Calculated properties

[r²SCAN] Mg14GaAl [#38]: E_above_hull = 34 meV/atom, cohesion energy = 1.90 eV/atom, DOS at the Fermi level = 0.39 per eV per atom, band value of the electronic specific heat coefficient = 14.6 mJ/(mol K²), ρ_calc = 2.10 g/cm^3
[r²SCAN] Y6NiAl2 [P-62m]: E_above_hull = 31 meV/atom, cohesion energy = 4.36 eV/atom, DOS at the Fermi level = 0.72 per eV per atom, band value of the electronic specific heat coefficient = 15.21 mJ/(mol K²), ρ_calc = 4.48 g/cm^3
[r²SCAN] Ca2Ag2In [#15]: E_above_hull = 0.0 meV/atom, cohesion energy = 2.88 eV/atom, DOS at the Fermi level = 0.52 per eV per atom, band value of the electronic specific heat coefficient = 6.10 mJ/(mol K²), ρ_calc = 5.45 g/cm^3
[r2SCAN+rVV10] Cs2NaCrAs2 [#72]: E_above_hull = 0.0 meV/atom, cohesion energy = 2.63 eV/atom, DOS at the Fermi level = 0.27 per eV per atom, band value of the electronic specific heat coefficient = 3.78 mJ/(mol K²), ρ_calc = 4.46 g/cm^3
[r2SCAN+rVV10] BaLaMn2Se5 [#123]: E_above_hull = 66 meV/atom, cohesion energy = 4.56 eV/atom, DOS at the Fermi level = 0.12 per eV per atom, band value of the electronic specific heat coefficient = 2.43 mJ/(mol K²), ρ_calc = 5.51 g/cm^3
[r²SCAN] ZrMnZn17 [#160]: E_above_hull = 37 meV/atom, cohesion energy = 1.87 eV/atom, DOS at the Fermi level = 0.23 per eV per atom, band value of the electronic specific heat coefficient = 10.3 mJ/(mol K²), ρ_calc = 7.42 g/cm^3
[r²SCAN] Ta2Fe [#164]: E_above_hull = 144 meV/atom, cohesion energy = 6.78 eV/atom, DOS at the Fermi level = 0.84 per eV per atom, band value of the electronic specific heat coefficient = 5.97 mJ/(mol K²), ρ_calc = 14.76 g/cm^3, SOC-corrected formation energy = 0.070 eV/atom
[r²SCAN] HfRhGa5 [#123]: E_above_hull = 0.0 meV/atom, cohesion energy = 4.20 eV/atom, DOS at the Fermi level = 0.30 per eV per atom, band value of the electronic specific heat coefficient = 5.04 mJ/(mol K²), ρ_calc = 8.97 g/cm^3, SOC-corrected formation energy = -0.483 eV/atom